First-principles data

- TiIn2AlO6 (titanium indium aluminum oxide) [R3, No. 146]: r2SCAN (remark: another spin order may be lower) net moment 0.91 μB/formula unit
- PbTlO2Cl [C2/m, No. 12]: HSE06 magnetic moment per formula unit 0.00 μB
- La2CaBaO2F6 [Pmma, No. 51]: r2SCAN magnetic moment per formula unit 0.00 μB
- HfVO5 (hafnium vanadium oxide) [P2/c, No. 13]: r²SCAN+U (remark: the magnetic order is undecided) net magnetic moment 0.00 μB per formula unit
- LiCrS2 [P-3m1]: r2SCAN total spin moment 0.00 μB/formula unit
- intermetallic Ca4Fe5Ni6 [P-62m, No. 189]: r2SCAN total magnetic moment per formula unit 16.83 μB
- ThAu2 [P6/mmm]: r2SCAN magnetic moment 0.00 μB per formula unit
- andradite garnet Fe2Ca3Si3O12: PBE (remark: in its own antiferromagnetic order) net magnetic moment 0.00 μB per formula unit
- SrCr2PaO8 (strontium chromium protactinium oxide) [I-4m2, No. 119]: r²SCAN+U net moment 1.00 μB/formula unit
- GeV3O9 [Cc, No. 9]: r²SCAN+U (remark: the magnetic order is undecided) total magnetic moment per formula unit 1.00 μB
- Fe8Al2Si (iron aluminum silicide) [C2/m, No. 12]: r2SCAN total spin moment per formula unit 19.64 μB
- Mg14CrSb (magnesium chromium antimonide) [P-6m2, No. 187]: r2SCAN total spin moment per formula unit 0.00 μB
- Sc4SbSeBr4 [P2/m, No. 10]: r2SCAN magnetic moment per formula unit 0.00 μB
- intermetallic EuCd4Zn [P-62m, No. 189]: PBE+U (remark: another spin order may be lower) total magnetic moment 7.25 μB/formula unit
- CuLuB5O10 [Ibam, No. 72]: r2SCAN (remark: the magnetic order is undecided) total magnetic moment 1.00 μB/formula unit
- Ca2Mn3O8 (calcium manganese oxide) [C2/m, No. 12]: r2SCAN total magnetic moment 0.00 μB per formula unit
- intermetallic Sc5AgIn2 [Cmmm, No. 65]: r2SCAN net moment 0.00 μB/formula unit
- Ba2GaIrO6 [Fm-3m]: r2SCAN net magnetic moment 2.0 μB/formula unit
- intermetallic Co3Ag [Pmmm, No. 47]: PBE (remark: another spin order may be lower) magnetic moment 5.01 μB/formula unit
- intermetallic MnFe2PtPd2 [P4mm, No. 99]: PBEsol total magnetic moment 0.00 μB per formula unit
- KLu2FeSe6 (potassium lutetium iron selenide) [R-3, No. 148]: r2SCAN (remark: another spin order may be lower) net magnetic moment 3.25 μB/formula unit
- Ru2Ir2B (ruthenium iridium boride) [P63/mmc, No. 194]: r2SCAN magnetic moment 0.00 μB/formula unit
- La2MgTiO6 [P21/c]: r2SCAN total spin moment 0.00 μB/formula unit
- L21 Fe2MnGe: r2SCAN (remark: other calculations of this phase find no net moment) magnetic moment per formula unit 6.77 μB